Crystal & Space group & System & Method & Remark & Result \\
\hline
ordered Mg$_{0.5}$Hg$_{0.5}$Se & P3m1 & Mg$_{\mathrm{Hg}}$, in the growth environment that most promotes this defect & r2SCAN+rVV10 with HSE06 band edges & - & formation energy at the VBM for charge state +2 0.62 eV; formation energy at the VBM for charge state 0 -0.07 eV \\
β-Li$_{3}$O$_{4}$Ta & - & Li$_{\mathrm{i}}$, in the growth environment that most promotes this defect & r2SCAN with HSE06 band edges & - & formation energy at the VBM for charge state +1 -3.33 eV; formation energy at the VBM for charge state 0 1.65 eV \\
ordered GeSe$_{0.75}$S$_{0.25}$ & P-1 & Eu$_{\mathrm{Ge}}$, 2i, frac. coords. 0.24 0.87 0.38, growth conditions minimizing the defect's E$_{form}$ & r2SCAN+rVV10 with HSE06 band edges & - & formation energy at the VBM for charge state 0 0.52 eV \\
perovskite BaS$_{3}$Zr & - & S$_{\mathrm{i}}$, in the growth environment that most promotes this defect & r2SCAN+rVV10 with HSE06 band edges & further charges may be stable & formation energy at the VBM for charge state -2 5.13 eV \\
P$_{6}$S$_{18}$Zn$_{4}$ & C2/m & H$_{\mathrm{i}}$, in the growth environment that most promotes this defect & r2SCAN+rVV10 with HSE06 band edges & - & formation energy at the VBM for charge state +1 -0.06 eV; formation energy at the VBM for charge state 0 1.70 eV; formation energy at the VBM for charge state -1 3.15 eV \\
δ-B$_{3}$BiO$_{6}$ & - & Pb$_{\mathrm{Bi}}$, in the growth environment that most promotes this defect & r2SCAN with HSE06 band edges & - & formation energy at the VBM for charge state 0 1.41 eV; formation energy at the VBM for charge state -1 2.67 eV \\
BaLa2In2O7 & P42/mnm & O vacancy, site 8j at 0.31 0.31 0.29, in the growth that favours it most & r2SCAN with HSE06 band edges & further charges may be stable & formation energy at the VBM for charge state +2 -3.37 eV; formation energy at the VBM for charge state +1 -0.57 eV; formation energy at the VBM for charge state 0 2.73 eV \\
Li$_{3}$Sb$_{2}$Sm & P-3m1 & Va$_{\mathrm{Sm}}$, in the growth environment that most promotes this defect & r2SCAN with HSE06 band edges & further charges may be stable & formation energy at the VBM for charge state 0 1.50 eV; formation energy at the VBM for charge state -1 1.51 eV; formation energy at the VBM for charge state -2 1.53 eV; formation energy at the VBM for charge state -3 1.57 eV \\
I$_{4}$O$_{12}$Sn & P-1 & Cl$_{\mathrm{O}}$, chemical potentials from equilibrium with the compound's decomposition products, position 2i, (x, y, z) = (0.27, 0.14, 0.55) & r2SCAN+rVV10 with HSE06 band edges & - & formation energy at the VBM for charge state +1 -0.04 eV; formation energy at the VBM for charge state 0 2.82 eV; formation energy at the VBM for charge state -1 5.09 eV \\
F$_{6}$SnZr & P2/c & F$_{\mathrm{i}}$, in the growth environment that most promotes this defect & r2SCAN+rVV10 with HSE06 band edges & - & formation energy at the VBM for charge state +1 0.00 eV; formation energy at the VBM for charge state 0 2.46 eV; formation energy at the VBM for charge state -1 3.57 eV \\
La3Cu3Bi4 & I-43d & interstitial Cu, in the growth that favours it most & r2SCAN+rVV10 with HSE06 band edges & - & formation energy at the VBM for charge state +1 1.12 eV; formation energy at the VBM for charge state 0 1.66 eV \\
Ba$_{2}$O$_{9}$P$_{2}$Te & P-1 & O$_{\mathrm{i}}$, in the growth environment that most promotes this defect & r2SCAN with HSE06 band edges & further charges may be stable & formation energy at the VBM for charge state 0 1.06 eV; formation energy at the VBM for charge state -2 6.45 eV \\
Cd$_{2}$O$_{17}$P$_{6}$ & P2$_{1}$/c & F$_{\mathrm{O}}$, 4e site at (0.27, 0.01, 0.34), most favorable growth conditions for the defect & r2SCAN with HSE06 band edges & By its imaginary polar vibration the perfect crystal would distort at 0 K, and these numbers are for the undistorted form & formation energy at the VBM for charge state +1 -2.46 eV; formation energy at the VBM for charge state -1 5.89 eV \\
ordered Sn$_{0.875}$Ge$_{0.125}$O$_{2}$ & Immm & O$_{\mathrm{i}}$, in the growth environment that most promotes this defect & r2SCAN with HSE06 band edges & further charges may be stable & formation energy at the VBM for charge state 0 3.48 eV; formation energy at the VBM for charge state -1 6.78 eV; formation energy at the VBM for charge state -2 9.65 eV \\
diamond-cubic Ge & - & Ba$_{\mathrm{Ge}}$, in the growth environment that most promotes this defect & r2SCAN with HSE06 band edges & further charges may be stable & formation energy at the VBM for charge state 0 3.90 eV; formation energy at the VBM for charge state -1 4.42 eV; formation energy at the VBM for charge state -2 5.09 eV \\
Cd2SnGeP4 & I-4 & Al on Sn's site, in the growth that favours it most & r2SCAN with HSE06 band edges & - & formation energy at the VBM for charge state +1 1.08 eV; formation energy at the VBM for charge state 0 0.91 eV; formation energy at the VBM for charge state -1 0.94 eV \\
ordered Mg$_{0.4}$Cd$_{0.2}$Zn$_{0.4}$Te & I-4m2 & Li$_{\mathrm{Zn}}$, in the growth environment that most promotes this defect & r2SCAN+rVV10 with HSE06 band edges & - & formation energy at the VBM for charge state +1 1.24 eV; formation energy at the VBM for charge state 0 1.02 eV; formation energy at the VBM for charge state -1 1.14 eV \\
AgCd$_{2}$InSe$_{4}$ & I-42m & Li$_{\mathrm{Cd}}$, in the growth environment that most promotes this defect & r2SCAN+rVV10 with HSE06 band edges & - & formation energy at the VBM for charge state +1 1.64 eV; formation energy at the VBM for charge state 0 0.98 eV; formation energy at the VBM for charge state -1 1.04 eV \\
As$_{2}$GeK$_{2}$ & Ibam & As$_{\mathrm{Ge}}$, in the growth environment that most promotes this defect & r2SCAN+rVV10 with HSE06 band edges & - & formation energy at the VBM for charge state +1 0.33 eV; formation energy at the VBM for charge state 0 0.92 eV; formation energy at the VBM for charge state -1 2.03 eV \\
CaO$_{2}$ & C2/c & F$_{\mathrm{O}}$, at the chemical potentials of the host's decomposition phases & r2SCAN with HSE06 band edges & - & formation energy at the VBM for charge state +1 0.37 eV; formation energy at the VBM for charge state 0 1.46 eV; formation energy at the VBM for charge state -1 3.30 eV \\
AlO$_{4}$W & C2/m & Cl$_{\mathrm{O}}$, 4i, frac. coords. 0.1 0 0.8, growth conditions minimizing the defect's E$_{form}$ & r2SCAN with HSE06 band edges & further charges may be stable & formation energy at the VBM for charge state +1 0.96 eV; formation energy at the VBM for charge state 0 2.48 eV \\
FO$_{5}$SeSrV & Pbca & O$_{\mathrm{F}}$, in the growth environment that most promotes this defect & r2SCAN with HSE06 band edges & - & formation energy at the VBM for charge state +1 -0.44 eV; formation energy at the VBM for charge state -1 3.37 eV \\
O$_{4}$SrY$_{2}$ & Cmcm & Cl$_{\mathrm{O}}$, 4c site (0, 0.45, 0.25), most favorable growth conditions for this defect & r2SCAN with HSE06 band edges & - & formation energy at the VBM for charge state +1 -2.20 eV; formation energy at the VBM for charge state 0 2.47 eV \\
scheelite-type BaWO4 & I41/a & N on O's site, in the growth that favours it most & r2SCAN with HSE06 band edges & - & formation energy at the VBM for charge state +3 -1.99 eV; formation energy at the VBM for charge state +2 -1.15 eV; formation energy at the VBM for charge state 0 2.60 eV; formation energy at the VBM for charge state -1 5.30 eV \\
K3NaTh2O6 & C2/c & interstitial H, in the growth that favours it most & r2SCAN with HSE06 band edges & - & formation energy at the VBM for charge state +1 -1.72 eV; formation energy at the VBM for charge state -1 5.45 eV \\
ordered Ga$_{0.2}$Al$_{0.8}$Sb & Imm2 & Sb$_{\mathrm{Ga}}$, in the growth environment that most promotes this defect & r2SCAN+rVV10 with HSE06 band edges & - & formation energy at the VBM for charge state +2 0.36 eV; formation energy at the VBM for charge state +1 0.78 eV; formation energy at the VBM for charge state 0 1.62 eV; formation energy at the VBM for charge state -1 3.49 eV; formation energy at the VBM for charge state -2 4.67 eV \\
ordered Mg$_{0.5}$Zn$_{0.5}$Te & I-42d & H$_{\mathrm{i}}$, in the growth environment that most promotes this defect & r2SCAN+rVV10 with HSE06 band edges & - & formation energy at the VBM for charge state +1 0.90 eV; formation energy at the VBM for charge state -1 3.20 eV \\
Ba$_{2}$GaNbO$_{6}$ & Fm-3m & N$_{\mathrm{O}}$, in the growth environment that most promotes this defect & r2SCAN with HSE06 band edges & - & formation energy at the VBM for charge state +1 1.14 eV; formation energy at the VBM for charge state 0 2.60 eV; formation energy at the VBM for charge state -1 4.32 eV \\
N$_{4}$Sr$_{3}$W & Pmn2$_{1}$ & Va$_{\mathrm{Sr}}$, 2a site, fractional coordinates 0, 0.14, 0, growth limit where the defect forms most readily & r2SCAN with HSE06 band edges & - & formation energy at the VBM for charge state -1 5.18 eV; formation energy at the VBM for charge state -2 6.30 eV \\
N$_{2}$Sr$_{2}$Zn & I4/mmm & Al$_{\mathrm{Zn}}$, in the growth environment that most promotes this defect & r2SCAN with HSE06 band edges & - & formation energy at the VBM for charge state +1 0.50 eV; formation energy at the VBM for charge state 0 1.55 eV; formation energy at the VBM for charge state -1 3.27 eV \\
ordered BeTe$_{0.6}$Se$_{0.4}$ & I-4m2 & F$_{\mathrm{Se}}$, in the growth environment that most promotes this defect & r2SCAN with HSE06 band edges & - & formation energy at the VBM for charge state +1 0.84 eV; formation energy at the VBM for charge state -1 4.76 eV \\
CdCu$_{2}$Se$_{2}$SiTe$_{2}$ & Fmm2 & Va$_{\mathrm{Te}}$, in the growth environment that most promotes this defect & r2SCAN+rVV10 with HSE06 band edges & - & formation energy at the VBM for charge state +2 2.27 eV; formation energy at the VBM for charge state +1 2.68 eV; formation energy at the VBM for charge state 0 1.86 eV; formation energy at the VBM for charge state -2 3.93 eV; formation energy at the VBM for charge state -3 6.05 eV \\